BaSrCu4O8 (Cmmm) by HSE06 hybrid DFT => volume of the conventional unit cell (28 atoms) 418.3 Å³
TiNb2CN2 (I4mm, tetragonal) by DFT (PBE) => unit cell volume 127.4 Å³, number of atoms in the cell 12